Q: What does r2SCAN+rVV10 with HSE06 band edges give for Gd2O3(110) [Ia-3] on RbIO3(11-20) [R3m] (remark: 4f levels left out)?
A: The barrier height for holes going from Gd2O3 to RbIO3 is -0.17 eV and the barrier height for electrons going from RbIO3 to Gd2O3 is 1.63 eV.

Q: What does r2SCAN+U+rVV10 shifted to the HSE06 gap give for MnAgCsBr4 (P21/m, #11)?
A: The photon energy at which the direct absorption coefficient reaches 1 μm⁻¹ is 4.29 eV, the calculated onset–gap separation (E_onset − E_gap) is 0.46 eV, the photon energy at which the direct absorption coefficient reaches 10 μm⁻¹ is 5.02 eV, the direct-transition absorption coefficient α(589 nm) is 0.00 per μm and the theoretical maximum power conversion efficiency of a 0.5 μm thick solar cell from direct absorption is 0.0 %.

Q: What does r2SCAN meta-GGA give for Zn5CuCa6 (Cmmm, #65)?
A: The optical dielectric constant (real part, 633 nm) is -3.1 and the imaginary part of the relative permittivity at 633 nm is 5.2.

Q: What does r2SCAN+rVV10 give for Cd5GeBr12 (C2/m, #12)?
A: The atomic volume is 28.8 Å3/atom.

Q: What does r2SCAN meta-GGA give for BiIn2Sb (P-4m2, #115)?
A: The bulk modulus K is 40 GPa.

Task: estimate the r2SCAN meta-GGA result for CuCa2N (Cmcm, #63).
Answer: per-atom electron population of the occupied Cu(3d) states 9.9, centre of gravity of the occupied Cu 3d states with respect to the Fermi energy -2.57 eV, per-atom electron population of the occupied N(2p) states 4.8 and centre of gravity of the occupied N 2p states with respect to the Fermi energy -1.63 eV

Q: What does HSE06 + spin-orbit coupling give for conduction electrons in MgCu2SiS4 (I-42m, #121)?
A: The highest power factor normalised by the relaxation time at 300 K is 14 ×10¹⁰ W/(m K² s), the highest power factor normalised by the relaxation time at 600 K is 43 ×10¹⁰ W/(m K² s) and the highest power factor normalised by the relaxation time at 900 K is 73 ×10¹⁰ W/(m K² s).

Q: What does r2SCAN + spin-orbit coupling give for SnCuAsS4 (Imma, #74)?
A: The spin splitting ΔEVB is 0.00 meV, the valence-band spin-splitting coefficient α is 0.00 eV Å, the spin-splitting energy ΔE (CB) is 0.00 meV and the linear spin-splitting coefficient of the conduction band is 0.00 eV Å.